Co$_{5}$SbO$_{8}$ [C2/c]
functional: r2SCAN+U
rigidity modulus: 61.7 GPa
modulus of elasticity: 165 GPa
Poisson's ratio (μ): 0.33
density: 5.81 g/cm³
bulk modulus: 165 GPa
universal anisotropy index A^U: 0.65

Sr$_{2}$PdGaN [P2$_{1}$/m]
functional: r²SCAN
rigidity modulus: 17.3 GPa
modulus of elasticity: 46.4 GPa
Poisson's ratio (μ): 0.34
density: 5.28 g/cm³
bulk modulus: 47.3 GPa
universal anisotropy index A^U: 0.93

Sc$_{3}$Ni$_{2}$Ag$_{3}$ [P$\bar{6}$2m]
functional: r²SCAN
rigidity modulus: 35.4 GPa
modulus of elasticity: 94.8 GPa
Poisson's ratio (μ): 0.34
density: 6.90 g/cm³
bulk modulus: 96.6 GPa
universal anisotropy index A^U: 0.20

YNi$_{2}$SbO$_{6}$ [R3]
functional: r2SCAN+U
rigidity modulus: 77.0 GPa
modulus of elasticity: 201 GPa
Poisson's ratio (μ): 0.30
density: 6.11 g/cm³
bulk modulus: 169 GPa
universal anisotropy index A^U: 0.18

Ca$_{2}$Pt$_{4}$Ga$_{3}$Ge [P$\bar{4}$m2]
functional: r²SCAN
rigidity modulus: 31.9 GPa
modulus of elasticity: 87.9 GPa
Poisson's ratio (μ): 0.38
density: 10.2 g/cm³
bulk modulus: 119 GPa
universal anisotropy index A^U: 0.51

Y$_{3}$Ru$_{2}$Ir [P4/mmm]
functional: r²SCAN
rigidity modulus: 53.8 GPa
modulus of elasticity: 141 GPa
Poisson's ratio (μ): 0.31
density: 9.33 g/cm³
bulk modulus: 127 GPa
universal anisotropy index A^U: 0.14

NaB$_{5}$C [P4mm]
functional: r²SCAN
rigidity modulus: 96 GPa
modulus of elasticity: 240 GPa

BaPd$_{2}$Ga$_{2}$Al [Cmcm]
functional: r²SCAN
rigidity modulus: 38.6 GPa
modulus of elasticity: 101 GPa
Poisson's ratio (μ): 0.31
density: 7.14 g/cm³
bulk modulus: 87.1 GPa
universal anisotropy index A^U: 0.29

Ru$_{2}$CuAl$_{3}$ [P$\bar{3}$m1]
functional: r²SCAN
rigidity modulus: 79 GPa
modulus of elasticity: 208 GPa

Ga4NiKAs2 [No. 166]
functional: GGA-PBEsol
rigidity modulus: 33 GPa
modulus of elasticity: 83 GPa

HfGa [Pbcm]
functional: r²SCAN
rigidity modulus: 83.5 GPa
modulus of elasticity: 206 GPa
Poisson's ratio (μ): 0.23
density: 11.3 g/cm³
bulk modulus: 128 GPa
universal anisotropy index A^U: 0.04

Ti$_{4}$C$_{2}$S [Cmcm]
functional: r²SCAN
rigidity modulus: 105 GPa
modulus of elasticity: 264 GPa
Poisson's ratio (μ): 0.27
density: 4.77 g/cm³
bulk modulus: 187 GPa
universal anisotropy index A^U: 0.46

SrV$_{6}$O$_{11}$ [Cc]
functional: r2SCAN+U
rigidity modulus: 86.3 GPa
modulus of elasticity: 225 GPa
Poisson's ratio (μ): 0.30
density: 4.95 g/cm³
bulk modulus: 191 GPa
universal anisotropy index A^U: 0.13

Hf$_{7}$Pt$_{8}$AlGe$_{8}$ [F$\bar{4}$3m]
functional: r²SCAN
rigidity modulus: 55 GPa
modulus of elasticity: 149 GPa

Ti$_{3}$NbAl$_{2}$ [P$\bar{3}$m1]
functional: r²SCAN
rigidity modulus: 68.4 GPa
modulus of elasticity: 175 GPa
Poisson's ratio (μ): 0.28
density: 4.85 g/cm³
bulk modulus: 129 GPa
universal anisotropy index A^U: 0.06

La$_{7}$Rh$_{5}$ [C2/m]
functional: r²SCAN
rigidity modulus: 16.9 GPa
modulus of elasticity: 46.3 GPa
Poisson's ratio (μ): 0.37
density: 7.43 g/cm³
bulk modulus: 58.4 GPa
universal anisotropy index A^U: 1.3

Sc7C5 [C2/m]
functional: r²SCAN
rigidity modulus: 47.3 GPa
modulus of elasticity: 126 GPa
Poisson's ratio (μ): 0.34
density: 3.65 g/cm³
bulk modulus: 129 GPa
universal anisotropy index A^U: 10

Ni12GaSn3 [P4/mmm]
functional: r²SCAN
rigidity modulus: 87.7 GPa
modulus of elasticity: 228 GPa
Poisson's ratio (μ): 0.30
density: 9.63 g/cm³
bulk modulus: 189 GPa
universal anisotropy index A^U: 0.47

GdNi$_{7}$O$_{12}$ [Im$\bar{3}$]
functional: r2SCAN+U
rigidity modulus: 71 GPa
modulus of elasticity: 191 GPa

Cu$_{2}$InBSe$_{4}$ [I$\bar{4}$]
functional: r2SCAN+rVV10
rigidity modulus: 32 GPa
modulus of elasticity: 85 GPa

NaCuC$_{2}$ [P4/mmm]
functional: r²SCAN
rigidity modulus: 23.2 GPa
modulus of elasticity: 59.9 GPa
Poisson's ratio (μ): 0.29
density: 2.69 g/cm³
bulk modulus: 28.8 GPa
universal anisotropy index A^U: 25

MoO$_{3}$ [P4/nmm]
functional: r2SCAN+U
rigidity modulus: 73 GPa
modulus of elasticity: 179 GPa

BiCuP$_{2}$Se$_{6}$ [R$\bar{3}$]
functional: r2SCAN+rVV10
rigidity modulus: 15.1 GPa
modulus of elasticity: 38.5 GPa
Poisson's ratio (μ): 0.27
density: 5.33 g/cm³
bulk modulus: 23.7 GPa
universal anisotropy index A^U: 2.7

NaErSe2 [R-3m]
functional: r²SCAN
rigidity modulus: 29.5 GPa
modulus of elasticity: 72.3 GPa
Poisson's ratio (μ): 0.22
density: 5.78 g/cm³
bulk modulus: 42.7 GPa
universal anisotropy index A^U: 0.41